Computed values

Y4AgLi3Se8 (space group P-3m1) by mBEEF -> unit cell volume 380.8 Å³, number of atoms in the cell 16